First-principles data

Q: What does r2SCAN give for Mn23B2C4 (Imm2)?
A: The unit cell volume (58 atoms) is 624.7 Å³ and the volume per atom is 10.77 Å³.

Task: estimate the PET-OMAD-S (machine-learned potential) result for Al₅As₆GaInP (Cm).
Answer: unit cell volume (Z = 2) 648.3 Å³

Task: estimate the r²SCAN+rVV10 result for AlBCdSe₄ (I-4).
Answer: unit cell volume (14 atoms) 328.6 Å³ and volume per atom 23.47 Å³

Q: What does HSE06 give for Ag₃PdZn₄ (P4/mmm)?
A: The unit cell volume (Z = 1) is 124.5 Å³ and the volume per atom is 15.56 Å³.

Task: estimate the PBEsol result for InLi3O2 (Cmce).
Answer: unit cell volume 310.5 Å³, number of formula units Z 4 and volume per atom 12.94 Å³

Task: estimate the PBEsol result for Br₂GaI (P6₃/mmc).
Answer: unit cell volume (8 atoms) 309.4 Å³

Task: estimate the PET-MAD-S 1.6 (machine-learned potential) result for In2GaAlSb4 (I-42m).
Answer: unit cell volume 512.5 Å³ and number of formula units Z 2

Task: estimate the PBEsol result for Cu₂TiW (P4mm).
Answer: unit cell volume 54.93 Å³ and number of atoms in the cell 4

Task: estimate the r²SCAN+rVV10 result for Br₆Fe₂V (P2/m).
Answer: unit cell volume 441.4 Å³ and number of atoms in the cell 18

Task: estimate the r2SCAN result for EuGe₂Mo₂N (P4/mmm).
Answer: unit cell volume (6 atoms) 98.76 Å³ and volume per atom 16.46 Å³

Task: estimate the r2SCAN result for Li₃PS₄ (I-43m).
Answer: unit cell volume (16 atoms) 285.8 Å³

Task: estimate the HSE06 result for GaRhRuZr (F-43m).
Answer: unit cell volume 243.7 Å³, number of atoms in the cell 16 and volume per atom 15.23 Å³

Q: What does PBEsol give for AgCo₃Cu₄ (P2/m)?
A: The unit cell volume (8 atoms) is 93.71 Å³ and the volume per atom is 11.71 Å³.

Q: What does PBEsol give for orthorhombic Li₂NiO₂?
A: The unit cell volume is 91.56 Å³ and the number of formula units Z is 2.

Task: estimate the r2SCAN result for AgScSe₂ (P3m1).
Answer: unit cell volume 95.31 Å³ and number of formula units Z 1

Task: estimate the LAK result for Be₂CaN₂ (I4/mcm).
Answer: unit cell volume 212.3 Å³ and number of atoms in the cell 20